* MgCd₂O₃ (Cmc2₁): Meep, on r²SCAN with the gap of HSE06 wire grid's extinction ratio at 193 nm 10.3 dB, wire grid's transmittance at 193 nm 52 %
* cubic BaSnO₃(110) with a tetragonal TiAl(110) overlayer, lattice match 2: r²SCAN+rVV10 shortest distance across 1.81 Å, interface dipole 0.0652 eV
* TiRuPtGa (I-4m2): r²SCAN states at the Fermi level per eV per atom of its element (Ti 3d) 0.36, states at the Fermi level per eV per atom of its element (Ru 4d) 0.29, states at the Fermi level per eV per atom of its element (Pt 5d) 0.13, states at the Fermi level per eV per atom of its element (Ga 4s) 0.018, states at the Fermi level per eV per atom of its element (Ga 4p) 0.14
* ordered In₁.₅Ga₀.₅O₃ (R-3): DD-RSH-CAM with spin-orbit coupling calculated band gap 4.1 eV
* K2LuInO4 (P2/m): PBEsol volume 15 Å³/atom
* HgAlGaSe2Te2 (C2): MACE-MPA-0+D3(BJ) (machine-learned potential) volume 29 Å³/atom
* Sc₃Co₇Ni₂ (R-3m): r²SCAN volume 13 Å³/atom
* CaZr₂Pt₂ (I4/mmm): r²SCAN+SOC energy of formation -0.9 eV/atom
* FePt₃ (Pmmm): r²SCAN sizes of spin moments (with spin-orbit coupling, Fe) 3.42 μB, net spin moment (with spin-orbit coupling) 4.19 μB per formula unit
* K₂GdCl₅ (Pnma): r²SCAN+rVV10 calculated least direct gap 4.02 eV
* La₅Al₂As (I4/mcm): r²SCAN mean Bader basin volume (La) 27.5 Å³, mean Bader basin volume (Al) 32.0 Å³, mean Bader basin volume (As) 34.7 Å³
* CuIn₂S₃Cl (R-3m): HSE06 calculated band gap 1.4 eV